DFT results

orthorhombic CsAuCdTe2 (space group Cmme)
functional: r²SCAN
unit-cell volume: 747.7 Å³
number of formula units Z: 4

cubic WMoCoAl (space group F-43m)
functional: HSE06
unit cell volume: 221.1 Å³
number of formula units Z: 4

monoclinic NaAuPbSe2 (space group P2/c)
functional: OFR2
cell volume V (Z = 2): 264.9 Å³

cubic IrAl2 (space group Fm-3m)
functional: SevenNet-0 (machine-learned potential)
conventional cell volume (12 atoms): 208.8 Å³

Pb2HfNbO6 (space group R3m)
functional: SevenNet-l3i5 (machine-learned potential)
cell volume V (hexagonal axes): 428.5 Å³
number of atoms in the cell: 30
volume per atom: 14.28 Å³

cubic Fe2MoAl (space group Fm-3m)
functional: r²SCAN
unit cell volume (Z = 4): 207.5 Å³

AcFe2Ge2 (space group C2/m)
functional: r²SCAN
cell volume V (Z = 4): 394.4 Å³

orthorhombic Ca6CuAu2Bi3 (space group Immm)
functional: optB88-vdW
unit cell volume: 643.7 Å³
number of formula units Z: 2